DFT results

Task: estimate the PBEsol+D3(BJ) result for AsS2 (P-3m1).
Answer: unit-cell volume 54.47 Å³ and number of formula units Z 1

Q: What does DFT (PBEsol) give for K2Li2TiSe4 (C222)?
A: The unit-cell volume (Z = 2) is 472.9 Å³.

Q: What does SevenNet-l3i5 (machine-learned potential) give for B2 ScRu?
A: The unit-cell volume (2 atoms) is 33.21 Å³.

Task: estimate the DFT (PBEsol) result for Hf2SiAs3 (P-4m2).
Answer: unit-cell volume 106.0 Å³ and number of formula units Z 1

Q: What does DFT (r2SCAN) give for Nb3Ge5 (I-42m)?
A: The unit-cell volume (32 atoms) is 535.4 Å³.

Q: What does hybrid DFT (HSE06) give for Cu2Ga4S6IBr (P1)?
A: The unit-cell volume is 314.2 Å³ and the number of atoms in the cell is 14.

Task: estimate the DFT (r2SCAN) result for SnSi3O8 (Immm).
Answer: unit-cell volume 213.0 Å³ and number of formula units Z 2

Q: What does DFT (r2SCAN) give for LiMgAlH6 (P321)?
A: The unit-cell volume (27 atoms) is 237.9 Å³ and the volume per atom is 8.810 Å³.

Task: estimate the DFT (PBEsol) result for Cr2TiNbHf2N6 (C2).
Answer: unit-cell volume 241.4 Å³, number of atoms in the cell 24 and volume per atom 10.06 Å³

Task: estimate the r2SCAN+rVV10 result for Sc10Tl3Sb3 (P-62m).
Answer: unit-cell volume (16 atoms) 370.1 Å³

Task: estimate the DFT (PBEsol) result for Ac4CuAg3O4SeS3 (Cm).
Answer: unit-cell volume 613.6 Å³ and number of formula units Z 2

Q: What does PET-OMat-S (machine-learned potential) give for Hg5ZnS2Te4 (P3m1)?
A: The unit-cell volume is 387.2 Å³ and the number of atoms in the cell is 12.

Task: estimate the SCAN+rVV10 result for TaWS3Se (P3m1).
Answer: unit-cell volume 116.3 Å³ and number of atoms in the cell 6

Q: What does DFT (r2SCAN) give for Y2Sc2Hg2O (I4/mmm)?
A: The unit-cell volume (Z = 2) is 296.8 Å³ and the volume per atom is 21.20 Å³.

Q: What does PET-OMat-S (machine-learned potential) give for MnFe2Ni4Ga (Amm2)?
A: The unit-cell volume is 182.2 Å³ and the number of formula units Z is 2.

Task: estimate the rev-vdW-DF2 result for Nb4S3Se5 (P3m1).
Answer: unit-cell volume 255.3 Å³ and number of formula units Z 1

Task: estimate the DFT (PBE) result for Ga3Al2As3Sb2 (I-4m2).
Answer: unit-cell volume 523.5 Å³ and number of atoms in the cell 20

Q: What does DFT (r2SCAN) give for bismuth phosphate (BiPO4) (Cmcm)?
A: The unit-cell volume (Z = 4) is 322.3 Å³.

Q: What does AM05 give for praseodymium arsenide (PrAs) (Fm-3m)?
A: The unit-cell volume is 216.6 Å³ and the number of atoms in the cell is 8.

Q: What does DFT (r2SCAN) give for CaRu4B4 (P42/n)?
A: The unit-cell volume is 221.8 Å³, the number of atoms in the cell is 18 and the volume per atom is 12.32 Å³.

Q: What does hybrid DFT (HSE06) give for BaCaAuO2Cl (P2/m)?
A: The unit-cell volume is 270.9 Å³, the number of atoms in the cell is 12 and the volume per atom is 22.57 Å³.

Q: What does r2SCAN+rVV10 give for Ba5Ge3O (P4/ncc)?
A: The unit-cell volume is 1189 Å³ and the number of formula units Z is 4.

Task: estimate the OFR2 result for MgRu2Al3 (P4/mmm).
Answer: unit-cell volume 87.28 Å³ and number of atoms in the cell 6

Task: estimate the LAK result for Cs2MgI4 (I4/mmm).
Answer: unit-cell volume (Z = 2) 658.7 Å³